Crystal; Space group; Functional; Rate of change of the top mode's frequency with pressure [cm-1/GPa]; −d ln ω_max/d ln V; γ_min for phonon modes with ω ≥ 50 cm-1; B [GPa]
tetragonal Fe4CoB2P; I4/mcm; r2SCAN; 3.4; 1.12; 1.12; 206